DFT results

crystal; functional; remark; vibrational entropy (300 K) [k_B per atom]; phonon zero-point energy [meV/atom]
non-crystalline Hf0.51Zr0.29Lu0.12Si0.08O1.203N0.491; r²SCAN+rVV10; a learned potential made the glass; 2.42; 69.5
a-Ni50Ta30B20; r2SCAN; a learned potential made the glass; 3.39; 45.4
non-crystalline Hf0.62Si0.38O1.286N0.476; r²SCAN+rVV10; a learned potential made the glass; 2.12; 82.5
non-crystalline Ge31As11Sb16Se42; r²SCAN+rVV10; a learned potential made the glass; 4.91; 25.9